Computed values

* Rh2Zr3 (P4/mmm): r²SCAN width of hyperbolic range 0.00 eV, mean interband ε2 from 800 to 2500 nm 49
* ZnPtRh2 (I-4m2): r²SCAN width of hyperbolic range 0.00 eV, mean interband ε2 from 800 to 2500 nm 67
* SrMg6Ag6 (Immm): r²SCAN width of hyperbolic range 0.00 eV, mean interband ε2 from 800 to 2500 nm 46
* Ba3Zn2Ga9 (Immm): r²SCAN width of hyperbolic range 0.00 eV, mean interband ε2 from 800 to 2500 nm 45
* Al6InZn12 (R-3m): r²SCAN width of hyperbolic range 0.00 eV, mean interband ε2 from 800 to 2500 nm 109
* In3Au4Ca2 (Cmce): r²SCAN width of hyperbolic range 0.00 eV, mean interband ε2 from 800 to 2500 nm 55
* Pd2BaSi (Pmmn): r²SCAN width of hyperbolic range 0.20 eV, mean interband ε2 from 800 to 2500 nm 21
* ZrMg3 (P4/nmm): r²SCAN width of hyperbolic range 0.00 eV, mean interband ε2 from 800 to 2500 nm 68
* AuRh5Mg6 (Cmmm): r²SCAN width of hyperbolic range 0.00 eV, mean interband ε2 from 800 to 2500 nm 27
* Pd2Y3La (Pmc21): r²SCAN width of hyperbolic range 0.00 eV, mean interband ε2 from 800 to 2500 nm 32
* CaAg2Al2 (P4/nmm): r²SCAN width of hyperbolic range 0.00 eV, mean interband ε2 from 800 to 2500 nm 30
* Ag9Hf (C2/m): r²SCAN width of hyperbolic range 0.00 eV, mean interband ε2 from 800 to 2500 nm 41
* In4CuBa (Pmma): r²SCAN width of hyperbolic range 0.00 eV, mean interband ε2 from 800 to 2500 nm 46
* In2ZnRh4Ni (P4/mmm): r²SCAN width of hyperbolic range 0.00 eV, mean interband ε2 from 800 to 2500 nm 35
* PtCoFe2 (P4/mmm): r²SCAN width of hyperbolic range 0.05 eV, mean interband ε2 from 800 to 2500 nm 53
* AgPd3Ti8 (P4/mmm): r²SCAN width of hyperbolic range 0.00 eV, mean interband ε2 from 800 to 2500 nm 37
* CuZrHf (P4/mmm): r²SCAN width of hyperbolic range 0.00 eV, mean interband ε2 from 800 to 2500 nm 41
* SnIn4Zn3Sr2 (P-4m2): r²SCAN width of hyperbolic range 0.00 eV, mean interband ε2 from 800 to 2500 nm 26
* Pt2Bi3 (R-3c): r²SCAN+rVV10 width of hyperbolic range 0.00 eV, mean interband ε2 from 800 to 2500 nm 59
* Rh2Mg3 (P4/mbm): r²SCAN width of hyperbolic range 0.00 eV, mean interband ε2 from 800 to 2500 nm 33
* AlNi2La2 (Cmmm): r²SCAN width of hyperbolic range 0.00 eV, mean interband ε2 from 800 to 2500 nm 38
* IrGa (C2/m): r²SCAN width of hyperbolic range 0.00 eV, mean interband ε2 from 800 to 2500 nm 24
* GaZn6 (R-3): r²SCAN width of hyperbolic range 0.00 eV, mean interband ε2 from 800 to 2500 nm 73
* SnAsN (P21/c): r²SCAN+rVV10 width of hyperbolic range 1.18 eV, mean interband ε2 from 800 to 2500 nm 1.6
* Pt3CaGe (P4mm): r²SCAN width of hyperbolic range 0.00 eV, mean interband ε2 from 800 to 2500 nm 30
* Ga4PtPdSr2 (Amm2): r²SCAN width of hyperbolic range 0.00 eV, mean interband ε2 from 800 to 2500 nm 34
* TaTi2S6 (P-31m): r²SCAN+rVV10 width of hyperbolic range 0.30 eV, mean interband ε2 from 800 to 2500 nm 5.4
* Al2Pt7Sr3 (R-3m): r²SCAN width of hyperbolic range 0.00 eV, mean interband ε2 from 800 to 2500 nm 46
* SnCuCa (P-6m2): r²SCAN width of hyperbolic range 0.75 eV, mean interband ε2 from 800 to 2500 nm 5.6
* Pt2Sc2Ba (I4/mmm): r²SCAN width of hyperbolic range 0.00 eV, mean interband ε2 from 800 to 2500 nm 29
* Bi5SnCa2 (Cmmm): r²SCAN+rVV10 width of hyperbolic range 0.00 eV, mean interband ε2 from 800 to 2500 nm 56
* Al2AgMg8 (Immm): r²SCAN width of hyperbolic range 0.00 eV, mean interband ε2 from 800 to 2500 nm 54